{"formula": "BaGaSnH", "sg": "P3m1", "xc": "PET-MAD-S 1.6 (machine-learned potential)", "conventional cell volume (4 atoms) [Å³]": 96.59}
{"formula": "PbHfO3", "sg": "R3m", "xc": "PET-OMat-S (machine-learned potential)", "volume of the conventional unit cell (hexagonal axes) [Å³]": 219.0, "number of atoms in the cell": 15}
{"formula": "Al3PSb2", "sg": "I-4m2", "xc": "PET-OMat-S (machine-learned potential)", "cell volume (Z = 2) [Å³]": 321.4}
{"formula": "KPtH3", "sg": "P6_3/mmc", "xc": "DFT-PBEsol", "volume of the conventional unit cell [Å³]": 146.6, "number of atoms in the cell": 10, "volume per atom [Å³]": 14.66}
{"formula": "Cd2Hg2S3Te", "sg": "Pc", "xc": "HISS", "unit-cell volume [Å³]": 437.7, "number of formula units Z": 2}
{"formula": "CaYSeS", "sg": "R3m", "xc": "r2SCAN+rVV10", "conventional cell volume (hexagonal axes, Z = 3) [Å³]": 276.0}
{"formula": "Li2CaH4", "sg": "Cm", "xc": "DFT-r2SCAN", "cell volume [Å³]": 147.4, "number of formula units Z": 2}
{"formula": "Pd4Au4In", "sg": "I4/mmm", "xc": "DFT-r2SCAN", "unit-cell volume (18 atoms) [Å³]": 297.4}